Computed values

At the r²SCAN level, K<sub>3</sub>BBi<sub>2</sub> (C2/c, #15) shows a volume of the unit cell (Z = 4) of 930.1 Å³.
According to r²SCAN+D3(BJ)-ATM, Li<sub>3</sub>Au (Fm-3m, #225) has a volume of the unit cell of 237.5 Å³, a number of atoms in the cell of 16 and a volume per atom of 14.84 Å³.
According to MACE-MPA-0 (machine-learned potential), ScNbP2 (Pmc21) has a volume of the unit cell of 126.2 Å³ and a number of formula units Z of 2.
According to PBEsol, Ba3Ga3Ti2NbO14 (P321) has a volume of the unit cell of 340.4 Å³, a number of atoms in the cell of 23 and a volume per atom of 14.80 Å³.
At the B3LYP level, zinc-blende GaAs shows a volume of the unit cell (Z = 4) of 191.4 Å³.
According to r²SCAN, rock-salt CdSe has a volume of the unit cell (Z = 4) of 183.8 Å³ and a volume per atom of 22.97 Å³.
According to LDA, CaZrAl<sub>2</sub>Pb<sub>2</sub> (I4mm, #107) has a volume of the unit cell (Z = 2) of 266.4 Å³ and a volume per atom of 22.20 Å³.
According to r²SCAN, FeCo2Rh (Fm-3m) has a volume of the unit cell (Z = 4) of 195.7 Å³.
According to PET-OMAD-S (machine-learned potential), wurtzite ZnTe (P6<sub>3</sub>mc, #186) has a volume of the unit cell (Z = 2) of 112.1 Å³.
At the r²SCAN+rVV10 level, zinc-blende ZrC shows a volume of the unit cell of 131.2 Å³ and a number of atoms in the cell of 8.
At the r²SCAN level, FeB<sub>2</sub> (Pnma, #62) shows a volume of the unit cell of 84.84 Å³ and a number of atoms in the cell of 12.
According to SevenNet-l3i5 (machine-learned potential), W<sub>2</sub>Re (Fmmm, #69) has a volume of the unit cell of 190.5 Å³, a number of atoms in the cell of 12 and a volume per atom of 15.87 Å³.
According to r²SCAN, AgInSn (Ima2, #46) has a volume of the unit cell of 275.9 Å³ and a number of formula units Z of 4.
At the r²SCAN+D3(BJ) level, LuZnAsO (R-3m, #166) shows a volume of the unit cell (hexagonal axes) of 394.5 Å³ and a number of atoms in the cell of 24.
At the r²SCAN level, CaGa<sub>2</sub>As<sub>2</sub>O<sub>7</sub> (R32, #155) shows a volume of the unit cell (hexagonal axes, Z = 3) of 546.8 Å³.
At the r²SCAN+rVV10 level, PdIn<sub>31</sub>Sb<sub>32</sub> (P-43m, #215) shows a volume of the unit cell (Z = 1) of 2200 Å³.
According to PET-OMat-S (machine-learned potential), MgCd4Te2Se3 (P1) has a volume of the unit cell (10 atoms) of 318.2 Å³.
At the LDA level, K2In2IBr5 (P1) shows a volume of the unit cell of 344.2 Å³, a number of formula units Z of 1 and a volume per atom of 34.42 Å³.
According to PBE, Be<sub>3</sub>La<sub>2</sub>As<sub>2</sub>P<sub>2</sub> (Amm2, #38) has a volume of the unit cell of 418.7 Å³, a number of atoms in the cell of 18 and a volume per atom of 23.26 Å³.
According to WC, YPdZn<sub>4</sub> (R3m, #160) has a volume of the unit cell (hexagonal axes) of 293.4 Å³ and a number of atoms in the cell of 18.
At the r²SCAN level, Cd<sub>5</sub>Mg<sub>2</sub>Te<sub>7</sub> (R3m, #160) shows a volume of the unit cell (hexagonal axes) of 1462 Å³, a number of formula units Z of 3 and a volume per atom of 34.81 Å³.
According to r²SCAN, Nb2O3F3 (I213) has a volume of the unit cell of 499.5 Å³ and a number of atoms in the cell of 32.
At the r²SCAN level, Ta3SbN4O4 (Cm) shows a volume of the unit cell of 325.8 Å³, a number of atoms in the cell of 24 and a volume per atom of 13.58 Å³.
At the r²SCAN level, La<sub>4</sub>Ru<sub>3</sub> (I-43d, #220) shows a volume of the unit cell of 696.4 Å³ and a number of formula units Z of 4.